{"compound": "hexagonal platinum disulfide", "space_group": "No. 186", "method": "r²SCAN+rVV10", "ΔH_f [eV/atom]": -0.4, "measured": "PtS2 (P-3m1): formation enthalpy -108.8 kJ/mol"}